DFT results

* Sr₂₃SnNb₄O₃₂ in Cm: HSE06 volume of the conventional unit cell 2077 Å³, number of formula units Z 2, volume per atom 17.31 Å³
* LiAg4Cl5 in I4/m: r²SCAN volume of the conventional unit cell 412.7 Å³, number of atoms in the cell 20
* ZrTiAg in I4mm: GGA-PBEsol volume of the conventional unit cell 111.3 Å³, number of formula units Z 2
* chalcopyrite lithium indium diselenide: GGA-PBE volume of the conventional unit cell (16 atoms) 432.8 Å³, volume per atom 27.05 Å³